Computed values

At the PBEsol level, Ag3Al2GaS6 (P31m, trigonal) shows a volume of the unit cell (Z = 1) of 217.2 Å³ and a volume per atom of 18.10 Å³. At the PBEsol level, CsNaO4Os (I-4, tetragonal) shows a volume of the unit cell (14 atoms) of 322.4 Å³ and a volume per atom of 23.03 Å³. According to MACE-MPA-0 (machine-learned potential), CdSbSe2Cl (C2/m) has a volume of the unit cell of 579.6 Å³, a number of atoms in the cell of 20 and a volume per atom of 28.98 Å³. According to r2SCAN, Cr3MnAl2 (P4/mmm) has a volume of the unit cell (6 atoms) of 79.98 Å³. At the vdW-DF3-opt1 level, AgScSi (P-6m2, hexagonal) shows a volume of the unit cell of 51.20 Å³ and a number of atoms in the cell of 3. At the PBEsol level, AlGaPt5Y (Fmm2, orthorhombic) shows a volume of the unit cell of 499.0 Å³, a number of atoms in the cell of 32 and a volume per atom of 15.59 Å³. At the r²SCAN+rVV10 level, InNZn (P4/nmm, tetragonal) shows a volume of the unit cell (Z = 2) of 91.58 Å³ and a volume per atom of 15.26 Å³. According to r2SCAN, K2LiMoO3F3 (R3) has a volume of the unit cell (hexagonal axes, 30 atoms) of 450.9 Å³ and a volume per atom of 15.03 Å³. At the r²SCAN+U level, Ba2CuF14Mn2 (C2/c, monoclinic) shows a volume of the unit cell (Z = 4) of 1084 Å³ and a volume per atom of 14.26 Å³. According to MS2, cubic germanium telluride (Fm-3m, cubic) has a volume of the unit cell (8 atoms) of 205.2 Å³. According to LDA, K5AgSe3 (P-62m) has a volume of the unit cell (9 atoms) of 301.5 Å³. According to r2SCAN, lead fluoride (PbF2) (I4_1/amd, tetragonal) has a volume of the unit cell of 281.3 Å³ and a number of atoms in the cell of 12.